First-principles data

the Boltzmann equation for a metal (r²SCAN, scaled by Ziman's formula, with PBEsol's spin-orbit correction) predicts that LuBeGe in P-6m2 has a r2SCAN Ziman electron-phonon resistivity at 77 K, SOC-corrected where applicable of 1.88 μΩ·cm.

r²SCAN+rVV10 gives AgGaNb2S5 in P2_1/m a formation energy from the elements of -0.75 eV per atom.

DFT-r2SCAN predicts that DyPdIn in P-62m has a dimensionless electron–phonon coupling (EPC) strength λ of 0.83, a percentage of the electron-phonon coupling constant λ from the three lowest branches of 27 %, a SC transition temperature with 4f magnetism ignored of 4.3 K, a Tc (anisotropic gap, no 4f moments) of 5.0 K, a critical temperature Tc from McMillan's formula with 4f magnetism ignored of 4.5 K and a Tc (Allen-Dynes, no 4f moments) of 4.7 K.

r²SCAN+U predicts that Ba2TiNbO6 in Fm-3m has an unscreened Drude plasma frequency ħω_p of 3.29 eV, a lowest plasmon energy ħω_pl of 1.49 eV, a width Δ(ħω) of the transparency band above the plasmon of 2.55 eV, a solar absorptance αs (opaque) of 65 %, a visible light transmittance of a 10 nm film of 97 % and a mean imaginary part of the interband dielectric function from 800 to 2500 nm of 0.13.

r²SCAN + spin-orbit coupling predicts that FeNi2RhN in P4/mmm has a nitrogen orbital moment m_orb for S ∥ a of 0.002 μB.

DFT (LDA) gives BaZn2AlGe in Fmm2 a density of states N(E) averaged over approximately EF ± 0.4 eV of 0.327 states/eV per atom.

DFT-PBEsol gives LaRu2GeAs in I4mm a lowest optical-branch frequency at the BZ center (negative for an imaginary mode) of 110.3 cm-1, a basal-plane ρe-ph at 300 K of 42.61 μΩ·cm, a phonon-limited electrical resistivity ρc at 300 K of 12.96 μΩ·cm, an electron-phonon interaction constant lambda of 0.327 and an electron mean free path λ (300 K) of 7.194 nm.

DFT-r2SCAN predicts that CoPt in Pmma has a Co 3d electron count per atom (filled states) of 7.6, a Co 3d-band center vs. EF (occupied states) of -3.01 eV, a Pt 5d electron count per atom (filled states) of 9.0 and a Pt 5d-band center vs. EF (occupied states) of -3.87 eV.